At the DFT (r2SCAN) level, Sc3RuRh2Ga3 [P-62m, #189] shows an interband ε2 at 0.5 eV of 67, an interband ε2 at 0.75 eV of 41, an interband ε2 at 1 eV of 31, an interband ε2 at 1.25 eV of 24, an interband ε2 at 1.5 eV of 18 and an interband ε2 at 2 eV of 14.
According to DFT (PBEsol), Fe5Rh [C2/m, #12] has a V/N of 11.7 Å³/atom.
At the DFT (r2SCAN) level, Rh6Ge2Si [P-62m, #189] shows a first-neighbor distance r(Rh–Ge) of 2.38 Å and a first-neighbor distance r(Rh–Si) of 2.44 Å.
According to PET-OMat-S (machine-learned potential), Cs2NaTaTe2Se2 [C2, #5] has an aggregate shear-wave velocity VS of 0.889 km/s and a Debye temperature (elastic) of 86.11 K.
At the r2SCAN+rVV10 shifted to the HSE06 gap level, K4CuAuSb2 [C2/m, #12] shows a refractive index along the b axis at 589 nm of 2.73, a 589 nm refractive index for polarization 45° off the c-axis of 3.41 and a refractive index at 589 nm for light polarized at 43° to a of 3.91.
At the HSE06+SOC level, valence-band holes in Cu2CdSiSe4 [I-42m, #121] shows a largest ratio of power factor to scattering time at 300 K with a thermopower of at least 100 μV/K in magnitude of 10 ×10¹⁰ W/(m K² s).
According to DFT (r2SCAN), Ag8Zn4Bi [I4/mmm, #139] has a ρλ figure of merit along the worst transport axis of 16.6 ×10⁻¹⁶ Ω m².
According to DFT (r2SCAN), BaPt3GeP [Cmcm] has a first-neighbor distance r(Pt–P) of 2.25 Å, a first-neighbor distance r(Pt–Ge) of 2.42 Å and a first-neighbor distance r(Ba–Pt) of 3.15 Å.